{"compound": "orthorhombic copper aluminum sulfide", "space_group": "Pmn21, No. 31", "method": "SevenNet-0 (machine-learned potential)", "unit cell volume [Å³]": 158.5, "number of atoms in the cell": 8}
{"compound": "W3Mo5N8", "space_group": "C2/m", "method": "r2SCAN meta-GGA", "remark": "doubtful: the cells may differ in a second way, such as a distortion that only some of them made, so their differences needn't come from the stated change", "unit-cell volume [Å³]": 321.4, "number of atoms in the cell": 32}
{"compound": "NaCl-type sodium hydride", "method": "PET-MAD-S 1.6 (machine-learned potential)", "volume of the conventional unit cell (Z = 4) [Å³]": 109.5}
{"compound": "tetragonal Hf3VC4 (hafnium vanadium carbide)", "space_group": "I4/mmm, No. 139", "method": "BEEF-vdW", "volume of the unit cell (16 atoms) [Å³]": 188.0}
{"compound": "monoclinic Ag3CdCl6 (silver cadmium chloride)", "space_group": "P21/c, No. 14", "method": "r2SCAN meta-GGA", "volume of the unit cell (Z = 2) [Å³]": 461.2, "volume per atom [Å³]": 23.06}
{"compound": "LiHg2ScO4", "space_group": "C2/m", "method": "r2SCAN meta-GGA", "cell volume (Z = 2) [Å³]": 214.9}
{"compound": "rhombohedral intermetallic LaY2Co2", "space_group": "R-3m, No. 166", "method": "DFT (PBEsol)", "unit-cell volume (hexagonal axes) [Å³]": 364.8, "number of atoms in the cell": 15}
{"compound": "tetragonal intermetallic Cr2Mn3Al", "space_group": "P4/mmm, No. 123", "method": "MACE-MPA-0 (machine-learned potential)", "unit cell volume [Å³]": 70.56, "number of atoms in the cell": 6}
{"compound": "L11 PdPt", "method": "r2SCAN+D3(BJ)-ATM", "unit cell volume (hexagonal axes, Z = 3) [Å³]": 89.70}
{"compound": "orthorhombic PtPdSi2 (platinum palladium silicide)", "space_group": "Pmn21, No. 31", "method": "r2SCAN meta-GGA", "cell volume [Å³]": 119.6, "number of atoms in the cell": 8}
{"compound": "triclinic CoPtSe4 (cobalt platinum selenide)", "space_group": "P1, No. 1", "method": "rVV10", "unit cell volume (Z = 4) [Å³]": 484.1}
{"compound": "orthorhombic zinc tin arsenide", "space_group": "Amm2, No. 38", "method": "PET-OMAD-S (machine-learned potential)", "unit cell volume (Z = 8) [Å³]": 801.8, "volume per atom [Å³]": 25.06}
{"compound": "monoclinic Y4SnSbS2", "space_group": "P2/m, No. 10", "method": "vdW-DF3-opt2", "unit cell volume (Z = 1) [Å³]": 199.4}
{"compound": "Na7O2I3", "space_group": "I4/mmm", "method": "r2SCAN meta-GGA", "cell volume (24 atoms) [Å³]": 547.4}
{"compound": "foordite (Nb2SnO6)", "method": "DFT (PBEsol)", "cell volume V (36 atoms) [Å³]": 460.6}
{"compound": "rhombohedral Li2BeOF2", "space_group": "R3m, No. 160", "method": "PBE0", "unit-cell volume (hexagonal axes) [Å³]": 270.7, "number of formula units Z": 6, "volume per atom [Å³]": 7.520}
{"compound": "cubic intermetallic YZrAl4", "space_group": "F-43m, No. 216", "method": "DFT-LDA", "unit cell volume [Å³]": 428.6, "number of formula units Z": 4, "volume per atom [Å³]": 17.86}
{"compound": "rhombohedral ScAl2InO6 (scandium aluminum indium oxide)", "space_group": "R3, No. 146", "method": "DFT (PBE)", "cell volume (hexagonal axes, Z = 3) [Å³]": 309.1, "volume per atom [Å³]": 10.30}
{"compound": "tetragonal ScGaAlN3 (scandium gallium aluminum nitride)", "space_group": "I4mm, No. 107", "method": "DFT (PBEsol)", "volume of the unit cell [Å³]": 117.2, "number of formula units Z": 2}
{"compound": "NaLaSn2O6", "space_group": "P4/mmm", "method": "DFT (PBEsol)", "unit cell volume [Å³]": 131.4, "number of formula units Z": 1}
{"compound": "hexagonal intermetallic ScIrAl", "space_group": "P-62m, No. 189", "method": "PET-OMat-S (machine-learned potential)", "remark": "doubtful: it relaxed to a cell whose proportions differ from the given one's by over 8%", "conventional cell volume [Å³]": 155.8, "number of formula units Z": 3}
{"compound": "monoclinic SnZn5S2Se4", "space_group": "C2/m, No. 12", "method": "DFT (PBEsol)", "cell volume [Å³]": 476.4, "number of atoms in the cell": 24}
{"compound": "monoclinic Rb3CdO2(NO3)", "space_group": "C2/c, No. 15", "method": "r2SCAN meta-GGA", "cell volume V (Z = 4) [Å³]": 778.4, "volume per atom [Å³]": 19.46}
{"compound": "tetragonal HfTiCN", "space_group": "I41md, No. 109", "method": "DFT (PBEsol)", "unit cell volume (Z = 4) [Å³]": 172.7, "volume per atom [Å³]": 10.79}
{"compound": "orthorhombic HfGe2O6", "space_group": "Pbcn, No. 60", "method": "r2SCAN meta-GGA", "cell volume [Å³]": 355.0, "number of formula units Z": 4}
{"compound": "Co4NiAl5", "space_group": "P4/m", "method": "DFT (PBEsol)", "remark": "doubtful", "unit-cell volume [Å³]": 113.5, "number of formula units Z": 1}
{"compound": "rhombohedral intermetallic ScNb3Co8", "space_group": "R3m, No. 160", "method": "r2SCAN meta-GGA", "volume of the conventional unit cell (hexagonal axes, Z = 3) [Å³]": 450.4}
{"compound": "cubic YMo4Cu3O12 (yttrium molybdenum copper oxide)", "space_group": "Im-3, No. 204", "method": "r2SCAN meta-GGA", "conventional cell volume (Z = 2) [Å³]": 427.8, "volume per atom [Å³]": 10.69}
{"compound": "tetragonal intermetallic Pd4Cu5", "space_group": "I4/mmm, No. 139", "method": "SOGGA", "unit-cell volume (Z = 2) [Å³]": 229.8}
{"compound": "rhombohedral InSc4N5 (indium scandium nitride)", "space_group": "R-3m, No. 166", "method": "DFT (PBEsol)", "unit-cell volume (hexagonal axes) [Å³]": 344.1, "number of formula units Z": 3}
{"compound": "monoclinic intermetallic MgZn5Ga6", "space_group": "P2/m, No. 10", "method": "r2SCAN meta-GGA", "unit cell volume (12 atoms) [Å³]": 194.9}
{"compound": "NiAs-type aluminium phosphide", "space_group": "P63/mmc, No. 194", "method": "r2SCAN meta-GGA", "volume of the unit cell [Å³]": 63.72, "number of formula units Z": 2, "volume per atom [Å³]": 15.93}